Simulation summary

Within DFT (r2SCAN), KCu4(AsO4)3 [C2/c] is found to have a net magnetic moment of 0.00 μB per formula unit. the lithium neptunium oxide Li$_{2}$NpO$_{4}$ [Pnma] was studied in r2SCAN+U, where its net moment per formula unit equals 0.00 μB. the Ni-Pt-Cu compound Ni$_{3}$PtCu$_{4}$ [P2/m] was studied in DFT (r2SCAN) (remark: another spin order may be lower), where its total magnetic moment equals 1.63 μB per formula unit. Within DFT (r2SCAN), MnCo2Al [P42/mmc] (remark: another spin order may be lower) is found to have a net moment of 4.27 μB per formula unit.